Q: What does r2SCAN+rVV10 give for Ta2TiSe2S4 [No. 156]?
A: The E_form is -1.17 eV/atom.

Task: estimate the r2SCAN+D4 result for AgCs3O [No. 194].
Answer: average electron effective mass 0.67 m_0

Task: estimate the r2SCAN+rVV10 result for MgS(100) covered by KF(100).
Answer: interface separation energy 0.548 J/m^2, shortest interfacial contact distance 2.50 Å and interface dipole Δ -3.43 eV

Task: estimate the r2SCAN result for PdY2CaO6 [No. 14].
Answer: B0 147 GPa

Task: estimate the r2SCAN result for RuNiS4 [No. 14].
Answer: electron DOS effective mass 3.0 m_0, NC (300 K) 1.3e+20 per cm³, separation between the lowest conduction band and the next one of the same spin 0.04 eV, effective mass of holes 0.72 m_0, density of states effective mass of holes 0.67 m_0 and effective density of states for holes at T = 300 K 1.4e+19 per cm³

Task: estimate the r2SCAN+rVV10 result for sodium tetrachlorogallate [No. 19] (remark: without LO-TO splitting).
Answer: highest phonon wavenumber at q = 0 (without LO–TO splitting) 395 1/cm

Task: estimate the r2SCAN result for CuMgY2 [No. 63].
Answer: mean Y Bader volume 21.8 Å3, mean Mg Bader volume 21.7 Å3 and mean Cu Bader volume 32.9 Å3

Task: estimate the r2SCAN result for CaNiTa2N4 [Cmcm].
Answer: E_form -1.10 eV/atom

Task: estimate the r2SCAN+D3(BJ) result for Zr2PbGeS6Se2 [Cm].
Answer: V/N 23.6 Å³/atom

Q: What does HSE06+D3(BJ) give for a 2D sheet of ordered SnS0.25Se1.75 [No. 8] (number of layers: 2)?
A: The computed bandgap energy is 1.43 eV.

Q: What does r2SCAN give for GaCu5Ni2 [No. 55]?
A: The dNN(Ni–Ga) is 2.45 Å and the NN Cu–Cu separation is 2.49 Å.

Q: What does r2SCAN give for LiCu3O2 [Ibam]?
A: The E_above_hull is 13 meV/atom, the atomization energy per atom is 4.06 eV/atom and the ρ is 5.81 g/cm3.